Ti₂TaSi₆ in C222, no. 21
functional: DFT (r2SCAN)
remark: metallic, and in good metals electrons carry most of the heat
carrier thermal conductivity at 300 K according to the Wiedemann–Franz law: 58 W/mK
ratio of bulk to shear moduli (K/G): 1.15
longitudinal wave velocity: 7.86 km s⁻¹
vt: 4.98 km s⁻¹
average sound velocity: 5.48 km s⁻¹
Debye temperature (ΘD): 675 K
amorphous limit of the lattice thermal conductivity: 1.7 W/mK